First-principles data

DFT-PBEsol predicts that Sc5AgAu4 (P4/mmm) has a unit-cell volume (10 atoms) of 190.2 Å³.

DFT-PBEsol gives Ir4Al3Sn3 (P2/m) a unit-cell volume of 174.1 Å³, a number of formula units Z of 1 and a volume per atom of 17.41 Å³.